Simulation summary

Task: estimate the r2SCAN+rVV10 result for Ir1 Na2 Ni1 in R3m.
Answer: volume of the unit cell (hexagonal axes) 220.5 Å³ and number of formula units Z 3